Computed values

La₂Pd₂O₅(110)/hexagonal MoS₂(0001), fit 2 | r2SCAN+rVV10 | interface separation energy 0.664 J m⁻² | shortest film–substrate distance 2.74 Å | interface dipole -1.15 eV
MoO₃(100)/ScF₃(110) | r2SCAN+rVV10 | interface separation energy 0.390 J m⁻² | shortest film–substrate distance 2.48 Å | interface dipole -1.61 eV
V₃Si(100)/Cs₂TeCl₆(100) | r2SCAN+rVV10 (remark: this method failed a lab check: work of separation) | interface separation energy 0.56 J m⁻²
P-3m1 BaMg2P2(0001) on Pm-3m PbTiO3(110) | r2SCAN+rVV10 | interface separation energy 1.37 J m⁻² | shortest film–substrate distance 1.93 Å | interface dipole -0.15 eV
In(101) in contact with TaB(111) | r2SCAN+rVV10 | work of interfacial separation per unit area 2.28 J m⁻² | metal–substrate work of adhesion W_a (not exceeding 2σ_metal) 1.03 J m⁻² | wetting angle 0 ° | vertical distance across the interface 2.16 Å
P63mc CdSe(0001)A on F-43m ZnTe(111)B | r2SCAN+rVV10 | interface separation energy 1.13 J m⁻² | shortest film–substrate distance 2.49 Å | interface dipole -0.73 eV
Os(10-10)/ZrNi₃(10-10) | r2SCAN+rVV10 | interface separation energy 6.23 J m⁻² | shortest film–substrate distance 2.59 Å | work function of the film minus that of the substrate 0.407 eV
bcc W(110)/hexagonal CdS(10-10) | r2SCAN+rVV10 (remark: this method failed a lab check: work of separation) | interface separation energy 1.93 J m⁻²
Ag(111) in contact with ScPO₄(100) | r2SCAN+rVV10 (remark: this method failed a lab check: a work of adhesion's change between two substrates) | work of interfacial separation per unit area 0.52 J m⁻² | metal–substrate work of adhesion W_a (not exceeding 2σ_metal) 0.52 J m⁻² | wetting angle 125 °
Ag(111) in contact with HfSiO₄(101) | r2SCAN+rVV10 (remark: this method failed a lab check: a work of adhesion's change between two substrates) | work of interfacial separation per unit area 0.960 J m⁻² | metal–substrate work of adhesion W_a (not exceeding 2σ_metal) 0.963 J m⁻² | wetting angle 103 °
Fm-3m NaCl(100) on P21/m Bi2In4S9(101), fit 2 | r2SCAN+rVV10 | interface separation energy 0.216 J m⁻² | shortest film–substrate distance 2.95 Å | interface dipole 0.000623 eV
CuTe₂I in bilayer form | r2SCAN+rVV10 | separation work 0.306 J m⁻² | interlayer sliding stiffness 21.1 GPa/nm | interlayer gap between outermost atomic planes 2.55 Å
CdO(100)/CdTe(100) | r2SCAN+rVV10 | interface separation energy 0.698 J m⁻² | shortest film–substrate distance 2.27 Å | interface dipole -0.543 eV
Na₄OI₂(001)/GeS(100) | r2SCAN+rVV10 | interface separation energy 0.260 J m⁻² | shortest film–substrate distance 3.55 Å | interface dipole -0.255 eV
Sb(0001) on BN(110) (zinc blende structure) | r2SCAN+rVV10 (remark: this method failed its lab check) | work of interfacial separation per unit area 0.28 J m⁻² | metal–substrate work of adhesion W_a (not exceeding 2σ_metal) 0.28 J m⁻²
Pd₄Se(110)/TiAl(101), fit 4 | r2SCAN+rVV10 | interface separation energy 4.76 J m⁻² | shortest film–substrate distance 2.49 Å | work function of the film minus that of the substrate 0.308 eV
V₂AlC(10-10)/NbFeSb(110) | r2SCAN+rVV10 (remark: this method failed a lab check: work of separation) | interface separation energy 2.33 J m⁻²
Sr₂GeSe₄(010)/Ba₂ZrS₄(001) | r2SCAN+rVV10 | interface separation energy 0.450 J m⁻² | shortest film–substrate distance 2.75 Å | interface dipole -0.192 eV
I4/mmm TiAl3(001) on Fm-3m TiC(100) | r2SCAN+rVV10 | interface separation energy 2.94 J m⁻² | shortest film–substrate distance 2.06 Å | work function of the film minus that of the substrate -0.318 eV
Mg₃Sb₂(0001)/Ba₄Sb₂O(101) | r2SCAN+rVV10 | interface separation energy 0.92 J m⁻² | shortest film–substrate distance 2.78 Å | interface dipole 1.53 eV
Immm Rb2PtS2(011) on Fm-3m Ar(111), fit 2 | r2SCAN+rVV10 | interface separation energy 0.151 J m⁻² | shortest film–substrate distance 3.62 Å | interface dipole 0.104 eV
Si(100)/MgTi₂O₅(001) | r2SCAN+rVV10 | interface separation energy 1.26 J m⁻² | shortest film–substrate distance 1.68 Å | interface dipole 0.823 eV
Cr(100)/Te(10-10) | r2SCAN+rVV10 (remark: this method failed a lab check: work of separation) | interface separation energy 2.17 J m⁻²
InGaN₂(010) [wurtzite (10-10)]/Ba₃P₂O₈(0001) | r2SCAN+rVV10 | interface separation energy 0.74 J m⁻² | shortest film–substrate distance 2.33 Å | interface dipole 2.27 eV
Al(100)/bcc W(100) | r2SCAN+rVV10 | interface separation energy 4.85 J m⁻² | shortest film–substrate distance 2.64 Å | work function of the film minus that of the substrate -0.0540 eV
Ni₃S₂(01-12)/Hf₅Ge₃(10-10) | r2SCAN+rVV10 | interface separation energy 4.03 J m⁻² | shortest film–substrate distance 2.26 Å | work function of the film minus that of the substrate 0.782 eV
ScAs(100)/rhombohedral MoS₂(0001) | r2SCAN+rVV10 (remark: this method failed a lab check: work of separation) | interface separation energy 0.388 J m⁻²
Fm-3m Pt(111) on P63/mcm Ta5N6(0001) | r2SCAN+rVV10 | interface separation energy 3.86 J m⁻² | shortest film–substrate distance 2.50 Å | work function of the film minus that of the substrate 1.78 eV
As₂Te₃(100)/ZnO(10-10) | r2SCAN+rVV10 | interface separation energy 0.372 J m⁻² | shortest film–substrate distance 2.74 Å | interface dipole -0.653 eV
Ag(001) in contact with LiCl(001) | r2SCAN+rVV10 (remark: this method failed a lab check: a work of adhesion's change between two substrates) | work of interfacial separation per unit area 0.380 J m⁻² | metal–substrate work of adhesion W_a (not exceeding 2σ_metal) 0.375 J m⁻² | wetting angle 135 °
Fm-3m Na2Se(111) on Fm-3m SrCl2(111), fit 2 | r2SCAN+rVV10 | interface separation energy 0.171 J m⁻² | shortest film–substrate distance 2.73 Å | interface dipole 0.0749 eV
Sc(0001) in contact with V₂C(110) | r2SCAN+rVV10 | work of interfacial separation per unit area 3.69 J m⁻² | metal–substrate work of adhesion W_a (not exceeding 2σ_metal) 3.00 J m⁻² | wetting angle 0 ° | vertical distance across the interface 1.72 Å